Computed values

1. Ca3La2Sb3O14 [C2/m, No. 12]: r2SCAN meta-GGA per-atom electron population of the occupied La(5d) states 1.1, occupied La 5d band centre relative to EF -1.98 eV, per-atom electron population of the occupied La(4f) states 0.2, occupied La 4f band centre relative to EF -0.96 eV, per-atom electron population of the occupied Sb(5s) states 0.7, occupied Sb 5s band centre relative to EF -7.60 eV
2. post-perovskite MgGeO3 [Cmcm]: r2SCAN meta-GGA Fröhlich coupling constant αh 4.3, Fröhlich coupling constant αe 1.7
3. Y2TaC2 [C2/c]: r2SCAN meta-GGA Im ε_inter at ħω = 0.5 eV 28, Im ε_inter at ħω = 0.75 eV 30, Im ε_inter at ħω = 1 eV 24, Im ε_inter at ħω = 1.25 eV 17, Im ε_inter at ħω = 1.5 eV 13, Im ε_inter at ħω = 2 eV 8.7
4. KTlMnCl4 [P21/m, No. 11]: HSE06 hybrid DFT calculated band gap 5.1 eV
5. Al5AsSb4 [Imm2, No. 44]: PET-OMAD-S+D3(BJ) (machine-learned potential) volume per atom 27 A^3/atom
6. half-Heusler LiAlSn [F-43m]: HSE06 hybrid DFT calculated Eg (direct) 1.70 eV, bandgap calculated with spin–orbit coupling (SOC) 0.30 eV, calculated direct gap Eg,dir with spin-orbit coupling included 1.54 eV
7. Ca2Pt2Zn3Ga [Cm, No. 8]: r2SCAN meta-GGA bare Drude plasma energy 4.50 eV, minimum unscreened plasma energy over polarizations 2.62 eV, energy of the lowest-lying plasmon 12.11 eV, LSPR quality factor −ε′/ε″ (λ = 633 nm) 0.75, solar absorptance αs (opaque) 34 %, T_lum (film thickness 10 nm) 33 %
8. Ba2AgZn [Amm2]: r2SCAN meta-GGA plasma frequency 3.14 eV, √⟨v_F²⟩ 4.06 ×10⁵ m/s, bulk resistivity × electron mean free path 21.4 ×10⁻¹⁶ Ω m², minimum plasma frequency 2.51 eV, maximum plasma energy ħω_p 3.63 eV, product of bulk resistivity and mean free path (ρ0λ) along the optimal axis 16.2 ×10⁻¹⁶ Ω m²
9. CaScIrO6 [P-31c, No. 163]: r2SCAN meta-GGA phonon free energy at 50 K 65 meV atom⁻¹, phonon free energy at 100 K 64 meV atom⁻¹, phonon free energy at 200 K 54 meV atom⁻¹, phonon free energy at 298 K 38 meV atom⁻¹, phonon free energy at 600 K -50 meV atom⁻¹, phonon free energy at 1000 K -221 meV atom⁻¹
10. rock-salt SrTe, vacancy-mediated tellurium self-diffusion, q = +2: CCSD(T) embedded in RPA+ (remark: not checked against measurements) migration barrier for a nearest-neighbor hop of 4.74 Å 1.76 eV
11. SrSeBr [Cmce, No. 64]: r2SCAN+rVV10 intensity reflection coefficient at 450 nm 33 %, intensity reflection coefficient at 550 nm 36 %, intensity reflection coefficient at 633 nm 36 %, intensity reflection coefficient at 650 nm 36 %
12. Ta5Mo4Mn [P4/mmm, No. 123]: PBEsol + SOC temperature coefficient of resistivity at room temperature 0.37 % per K, volume resistivity at 77 K 0.69 μΩ·cm, 8 nm wire resistivity at room temperature along the best of three axes 14 μΩ·cm, current-weighted electron mean free path at room temperature 16 nm, Drude momentum relaxation time at room temperature 20 fs, electronic thermal conductivity κe at room temperature estimated using the Wiedemann-Franz law 130 W/(m K)
13. Ca2CuAl7 [P-4m2]: r2SCAN meta-GGA Im ε_inter at ħω = 0.5 eV 26, Im ε_inter at ħω = 0.75 eV 46, Im ε_inter at ħω = 1 eV 32, Im ε_inter at ħω = 1.25 eV 26, Im ε_inter at ħω = 1.5 eV 26, Im ε_inter at ħω = 2 eV 32
14. Ge3As2Se6 [R-3m, No. 166]: r2SCAN + SOC (remark: The undoped crystal's own electrons and holes change the coefficient by 10 μV/K or more up to 10¹⁹ per cm³ at 600 K and up to 10²⁰ at 900 K, and the second set's often at heavier doping and lower temperature too. Those values hang on the gap, and on giving electrons and holes the same relaxation time. r2SCAN usually makes a gap too narrow. HSE06 gives these bands a gap of 0.54 eV) σ/τ (undoped, 300 K) 0.0073 ×10¹⁸ per Ω m s, σ/τ (undoped, 600 K) 0.45 ×10¹⁸ per Ω m s, σ/τ (undoped, 900 K) 2.2 ×10¹⁸ per Ω m s
15. Ba3ZrTi2O9 [Amm2, No. 38], at 3 GPa: r2SCAN meta-GGA average electron effective mass 0.67 m0
16. Ir3B2 [Imma, No. 74]: DFT-LDA density of states N(E) averaged over approximately EF ± 0.2 eV 0.356 states/eV per atom
17. melt-quenched amorphous Ge34Sb19As7Se40: r2SCAN+D3 (remark: a learned potential made the glass) formation energy -0.059 eV/atom
18. Ba2NiMnClF7 [P21/m]: r2SCAN+U net magnetization 0.18 T
19. SrAgCu2F8 [I-4, No. 82]: r2SCAN+U principal component of the electric field gradient at the silver site -29.9 ×10²¹ V/m², ηQ(Ag) 0.00, principal component of the electric field gradient at the strontium site 8.01 ×10²¹ V/m², ηQ(Sr) 0.00, absolute value of eQV_zz/h at the strontium nucleus 59.1 MHz, Sr NQR frequency ν_NQR (highest line) 9.85 MHz
20. ZnSiAs2 [R3m, No. 160]: r2SCAN meta-GGA CIELAB lightness L* 64, CIELAB a* -1, b* (CIELAB color) -4, colour coordinate C* (CIELAB) 4
21. Ca2Sc2Ge2O [I4/mmm]: r2SCAN meta-GGA Ca 3d partial density of states at the Fermi level per eV per Ca atom 0.024, Sc 3d partial density of states at the Fermi level per eV per Sc atom 0.13, Ge 4s partial density of states at the Fermi level per eV per Ge atom 0.005, Ge 4p partial density of states at the Fermi level per eV per Ge atom 0.15, O 2p partial density of states at the Fermi level per eV per O atom 0.018
22. NaSbPo2 [C2/c, No. 15]: HSE06 hybrid DFT calculated band gap 0.1 eV
23. amorphous Sb24Te76: r2SCAN+D3 (remark: a learned potential made the glass) calculated band gap excluding tail states 0.803 eV
24. Ga2SiSe [I-42d, No. 122], (102) surface plane: r2SCAN meta-GGA surface energy γ 0.8 J/m^2
25. RbTlBe2F8 [C2/m, No. 12]: r2SCAN meta-GGA E_hull 40 meV atom⁻¹, cohesive energy (E_coh) 4.38 eV/atom, ρ 4.14 g/cm3, formation energy E_f calculated with spin–orbit coupling (SOC) -2.917 eV/atom
26. La2Te4O11 [C2/c, No. 15]: HSE06 hybrid DFT clamped-ion dielectric permittivity ε(∞) 4.02, refractive index n 2.01, birefringence magnitude 0.246, sub-gap reflectivity R 0.112, electronic polarisability 32.7 Å³ per formula unit
27. Hf2O [P-3m1]: DFT (PBEsol) (remark: without LO-TO splitting) highest optical phonon frequency at Γ 421 1/cm
28. MnRhGeO6 [P42nm, No. 102]: r2SCAN+U dE_g/dP 1.6 meV/GPa, calculated hydrostatic deformation potential of the gap (dE_g/dlnV) -0.41 eV, calculated logarithmic volume derivative of the minimum direct bandgap -1.03 eV, d ln M/d ln V 0.78, bulk modulus B 250 GPa
29. NaPdBr4 [P21/c, No. 14]: r2SCAN+rVV10 E_hull 37 meV atom⁻¹, cohesive energy (E_coh) 2.72 eV/atom, ρ 4.64 g/cm3
30. SO2 [Aea2, No. 41]: HSE06 hybrid DFT calculated Eg (direct) 4.84 eV
31. ZnGe(PO4)2 [C2/m]: r2SCAN meta-GGA centroid of the Zn-projected phonon DOS 149 1/cm, centroid of the Ge-projected phonon DOS 279 1/cm, centroid of the P-projected phonon DOS 654 1/cm, centroid of the O-projected phonon DOS 544 1/cm
32. RbCaBr3 [Pnma, No. 62]: r2SCAN+rVV10 √⟨u_a²⟩ of Rb at 298 K 0.184 Å, rms displacement of Rb along the b axis at 298 K 0.185 Å, Rb c-axis RMS displacement at 298 K 0.209 Å, √⟨u_a²⟩ of Ca at 298 K 0.125 Å, rms displacement of Ca along the b axis at 298 K 0.129 Å, Ca c-axis RMS displacement at 298 K 0.136 Å